{"formula": "Hf2C", "sg": "R-3m, rhombohedral", "xc": "mBEEF", "conventional cell volume (hexagonal axes, 9 atoms) [Å³]": 143.4}
{"formula": "Cu2MgGeSe4", "sg": "I-4, tetragonal", "xc": "SG4", "conventional cell volume (Z = 2) [Å³]": 355.5, "volume per atom [Å³]": 22.22}
{"formula": "Cs2NaCoCl6", "sg": "Immm, orthorhombic", "xc": "r2SCAN+U+rVV10", "conventional cell volume [Å³]": 534.8, "number of atoms in the cell": 20}
{"formula": "EuFeGe3", "sg": "I4mm", "xc": "SevenNet-l3i5 (machine-learned potential)", "conventional cell volume [Å³]": 187.5, "number of atoms in the cell": 10}
{"formula": "Nb2VFe3", "sg": "R-3m, rhombohedral", "xc": "r²SCAN", "conventional cell volume (hexagonal axes) [Å³]": 249.7, "number of formula units Z": 3}
{"formula": "HgZnS2", "sg": "Pna21, orthorhombic", "xc": "GGA-PBEsol", "conventional cell volume [Å³]": 352.1, "number of formula units Z": 4}
{"formula": "Sc5Zn2Bi", "sg": "I4/mcm", "xc": "r²SCAN", "conventional cell volume (Z = 4) [Å³]": 694.7, "volume per atom [Å³]": 21.71}
{"formula": "La17Sn6MoO36", "sg": "P1, triclinic", "xc": "r²SCAN", "conventional cell volume (Z = 1) [Å³]": 1032}